First-principles data

Crystal & Space group & Theory & Result \\
\hline
LaNbSn & P4/nmm & r2SCAN & energy above hull 145 meV/atom; cohesive energy 5.01 eV/atom; states at Fermi level 0.44 per eV per atom; unenhanced Sommerfeld coefficient 3.12 mJ/(mol K²); density 7.25 g/cm³; formation energy with spin-orbit coupling -0.477 eV/atom \\
Hf$_{2}$RuSi$_{2}$ & Immm & r2SCAN & energy above hull 38 meV/atom; cohesive energy 6.57 eV/atom; states at Fermi level 0.44 per eV per atom; unenhanced Sommerfeld coefficient 5.25 mJ/(mol K²); density 10.53 g/cm³; formation energy with spin-orbit coupling -0.902 eV/atom \\
Au$_{5}$ZnSb & P4/mmm & r2SCAN & energy above hull 79 meV/atom; cohesive energy 3.04 eV/atom; states at Fermi level 0.36 per eV per atom; unenhanced Sommerfeld coefficient 5.95 mJ/(mol K²); density 14.44 g/cm³; formation energy with spin-orbit coupling -0.020 eV/atom \\
ordered Zn$_{2}$In$_{0.5}$Ga$_{0.5}$ & F$\bar{4}$3m & r2SCAN & energy above hull 120 meV/atom; cohesive energy 1.74 eV/atom; states at Fermi level 0.32 per eV per atom; unenhanced Sommerfeld coefficient 2.28 mJ/(mol K²); density 7.24 g/cm³ \\
beta-ZrNiH & Cmcm & r2SCAN & energy above hull 82 meV/atom; cohesive energy 4.68 eV/atom; states at Fermi level 0.47 per eV per atom; unenhanced Sommerfeld coefficient 3.33 mJ/(mol K²); density 7.30 g/cm³ \\
LaMgCo & P$\bar{1}$ & r2SCAN & energy above hull 140 meV/atom; cohesive energy 3.42 eV/atom; states at Fermi level 0.54 per eV per atom; unenhanced Sommerfeld coefficient 3.81 mJ/(mol K²); density 5.36 g/cm³ \\
Ni$_{3}$CuZn$_{4}$ & I4/mmm & r2SCAN & energy above hull 3 meV/atom; cohesive energy 3.18 eV/atom; states at Fermi level 0.29 per eV per atom; unenhanced Sommerfeld coefficient 5.52 mJ/(mol K²); density 8.84 g/cm³ \\
La$_{4}$IrNSe$_{2}$ & P2/m & r²SCAN+rVV10 & energy above hull 72 meV/atom; cohesive energy 6.00 eV/atom; states at Fermi level 0.53 per eV per atom; unenhanced Sommerfeld coefficient 10.00 mJ/(mol K²); density 7.49 g/cm³; formation energy with spin-orbit coupling -1.646 eV/atom \\